DFT results

Calculations on MnSi4 (Im-3m, cubic) with DFT-HSE06 (remark: another spin order may be lower) yield a total magnetic moment of 2.57 μB/formula unit. Calculations on MnBaP (P4/nmm, tetragonal) with DFT-HSE06 (remark: doubtful: it relaxed to a cell whose proportions differ from the given one's by over 8%; other calculations of this phase find no net moment) yield a total magnetic moment of 4.03 μB/formula unit. With r2SCAN+rVV10, we obtain for B3 beryllium telluride a total magnetic moment of 0.00 μB/formula unit. With DFT-r2SCAN, we obtain for BeCO3 (beryllium carbonate) (P212121, orthorhombic) a total magnetic moment of 0.00 μB/formula unit. Calculations on C15 HfFe2 (Fd-3m) with WC yield a total magnetic moment of 3.23 μB/formula unit. With DFT-r2SCAN, we obtain for IrGd3 (Pnma, orthorhombic) a total magnetic moment of 23.01 μB/formula unit. Calculations on Li2AuAl (F-43m) with DFT-r2SCAN yield a total magnetic moment of 0.00 μB/formula unit. Calculations on Hg2SrNa (P4/mmm, tetragonal) with DFT-r2SCAN yield a total magnetic moment of 0.00 μB/formula unit. With DFT-HSE06, we obtain for SnNiAg2S4 (I-4, tetragonal) a total magnetic moment of 0.00 μB/formula unit. With vdW-DF3-opt2, we obtain for BiZr (Cmcm, orthorhombic) a total magnetic moment of 0.00 μB/formula unit. Calculations on Ru2USi2 (I4/mmm, tetragonal) with DFT-PBEsol (remark: not the ground state) yield a total magnetic moment of 1.47 μB/formula unit. Calculations on Ba3PS (P3m1, trigonal) with r2SCAN+rVV10 (remark: the magnetic order is undecided) yield a total magnetic moment of 0.97 μB/formula unit.